## CoTeCl in C2/m
r2SCAN+rVV10 results
formation energy relative to the convex hull: 123 meV/atom
atomisation energy per atom: 3.45 eV/atom
crystal density: 5.73 g/cc
formation energy per atom including spin-orbit coupling: -0.507 eV/atom

## K2LiBaBr5 in Cmc21
r2SCAN+rVV10 results
formation energy relative to the convex hull: 18 meV/atom
atomisation energy per atom: 3.56 eV/atom
crystal density: 3.71 g/cc